Calculated properties

Calculations on LiYMo6S8 (No. 2) with r2SCAN+rVV10 yield a total magnetic moment per formula unit of 0.00 Bohr magnetons.

Calculations on NbAs2 (No. 12) with r²SCAN yield a total magnetic moment per formula unit of 0.00 Bohr magnetons.

With HSE06, we obtain for MgBAsO4 (No. 62) a total magnetic moment per formula unit of 0.00 Bohr magnetons.

With r²SCAN, we obtain for orthorhombic CuS a total magnetic moment per formula unit of 0.00 Bohr magnetons.

Calculations on Sr2PtH6 (No. 225) with r²SCAN yield a total magnetic moment per formula unit of 0.00 Bohr magnetons.

With r2SCAN+U, we obtain for LaCuTa2O7Cl (P4/mmm) a total magnetic moment per formula unit of 0.00 Bohr magnetons.

With PBEsol+SOC, we obtain for TaNb5Fe2 (No. 139) (remark: another spin order may be lower) a total magnetic moment per formula unit of 1.10 Bohr magnetons.

With r²SCAN, we obtain for Ba3Gd2Co2O10 (No. 150) a total magnetic moment per formula unit of 0.00 Bohr magnetons.